Calculated properties

## CuSr2O4 in #139
PET-MAD-S 1.6 (machine-learned potential) results
wavenumber of the lowest-lying optical phonon at the Brillouin zone centre (negative if imaginary): 129.0 cm^-1

## CaLaGaSn in Amm2
AM05 results
computed bandgap: 0.00 eV

## PdPb2 in I4/mcm, on the lattice of PdIn2
PBEsol results
wavenumber of the lowest-lying optical phonon at the Brillouin zone centre (negative if imaginary): 69.91 cm^-1

## ThCs3Br7 in #8
r2SCAN+rVV10 results
heat of formation: -2.02 eV/atom

## SbP5 in #8
r2SCAN results
refractive index for light polarized at θ = 21° from z and φ = 0° from x: 3.186
refractive index nb (E ∥ b): 3.529
refractive index for light polarized at θ = 69° from z and φ = 180° from x: 3.687

## Y2Ag3MgSe6 in C2/m
r2SCAN results
reflectance (λ = 450 nm): 29 %
reflectance (λ = 550 nm): 22 %
reflectance (λ = 633 nm): 18 %
reflectance (λ = 650 nm): 17 %

## Au11PdLa in #12
r2SCAN results
imaginary dielectric function ε2 (interband only) at 3 eV: 9.7
imaginary dielectric function ε2 (interband only) at 5 eV: 5.3

## In3AgY in #107
r2SCAN results
hyperbolic bandwidth: 0.00 eV
mean interband ε″ (800–2500 nm): 39

## NbTiCa2O6 in #11
r2SCAN+U results
mean atomic volume: 11.9 Å3/atom

## RuTi2Si2, (100)-cut slab, film thickness ~9 Å, plane indexed on the ordered lattice, Ta replacing the outermost Ti atoms
rev-vdW-DF2 results
density of states within about 0.2 eV of the Fermi energy: 0.516 states/eV per atom

## Ag3Cu in Pm-3m
PBEsol results
wavenumber of the lowest-lying optical phonon at the Brillouin zone centre (negative if imaginary): 115.9 cm^-1

## ZnCd2MgSe4 in #82, Pr_Cd center, 2c (0, 0.5, 0.25)
HSE06 results
remark: further charges may be stable; 4f levels left out
E(+1/0) - E_VBM: 2.20 eV
E_CBM - E(+1/0): 0.03 eV